DFT results

Formula; Space group; Functional; Vibrational free energy F_vib at T = 50 K [meV per atom]; Vibrational free energy F_vib at T = 100 K [meV per atom]; Vibrational free energy F_vib at T = 200 K [meV per atom]; Vibrational free energy F_vib at T = 298 K [meV per atom]; Vibrational free energy F_vib at T = 600 K [meV per atom]; Vibrational free energy F_vib at T = 1000 K [meV per atom]
Ba5(PO4)3Br; P63/m; DFT (r2SCAN); 71; 68; 53; 31; -71; -260
PdLaAs; No. 194; DFT (r2SCAN); 21; 15; -11; -49; -210; -482
keithconnite (Pd₂₀Te₇); -; DFT (r2SCAN); 19; 12; -17; -57; -224; -506
Sn₇Te₁₀; No. 166; r2SCAN+rVV10; 15; 7; -25; -69; -248; -546
ordered InTe₀.₅Se₀.₅; No. 187; r2SCAN+rVV10; 20; 13; -15; -55; -222; -502
VMg₂O₃; No. 71; r2SCAN+U; 71; 71; 66; 54; -17; -166
Bi2In4S9; P21/m; r2SCAN+rVV10; 33; 28; 8; -23; -160; -400